r2SCAN meta-GGA predicts that SmRh2Si2 (I4/mmm) has a unit-cell volume (10 atoms) of 166.3 Å³ and a volume per atom of 16.63 Å³.

r2SCAN+rVV10 predicts that Rb2TlP7 (P1) has a unit-cell volume of 280.9 Å³ and a number of atoms in the cell of 10.

EAM (force field) predicts that Ni3Fe (I4/mmm) has a unit-cell volume (Z = 2) of 88.73 Å³.

r2SCAN meta-GGA predicts that Sr2Pt4As3 (I-4m2) has a unit-cell volume (Z = 2) of 372.2 Å³ and a volume per atom of 20.68 Å³.

r2SCAN meta-GGA gives Ag2Sb (C2/m) a unit-cell volume (Z = 4) of 247.6 Å³.

r2SCAN+rVV10 predicts that Rb4Ba2SnSb4 (Cc) has a unit-cell volume of 1889 Å³ and a number of formula units Z of 4.

vdW-DF2 predicts that CsLi2SeCl (I4mm) has a unit-cell volume of 270.0 Å³, a number of formula units Z of 2 and a volume per atom of 27.00 Å³.

rVV10 gives AsOF (Cc) a unit-cell volume (12 atoms) of 196.2 Å³.